DFT results

## YAlN2 (P3m1)
PET-OMAD-S (machine-learned potential) results
entropy (298.15 K): 73.16 J/(mol K)

## CsRbNi2F6 (Fm-3m), element: Ni
harmonic phonons (r2SCAN+U, with PBE+U's Born charges) results
zero-point energy (r2SCAN+U): 40.7 meV/atom
lattice vibrational entropy at 298 K from r²SCAN+U harmonic phonons: 276 J/(mol K)
phonon heat capacity at 298 K in the harmonic approximation (r2SCAN+U): 225 J/(mol K)
r2SCAN+U nickel phonon band center: 209 cm-1
RMS displacement of Ni along one axis at 298 K (r2SCAN+U): 0.074 Å

## MgLu (R3̄m)
PBEsol results
mean linear expansion coefficient α at 300 K: 14.29 10⁻⁶/K
thermodynamic Grüneisen parameter γth at 300 K: 1.250
heat capacity Cp at 300 K: 49.76 J/(mol K)
entropy (298.15 K): 80.86 J/(mol K)

## NaLaS4 (P4/nbm), element: Na
PBEsol, harmonic results
top-to-bottom frequency ratio of the lowest-lying gap in the PBEsol phonon spectrum (1 when there is no gap): 1.84
E_ZPE from PBEsol phonons: 34.6 meV/atom
PBEsol vibrational entropy S_vib at 298 K: 196.8 J/(mol K)
Na-projected mean phonon frequency from PBEsol: 124 cm-1
PBEsol average force constant of sodium: 23 N/m
1D u_rms (Na, 0 K, PBEsol): 0.0805 Å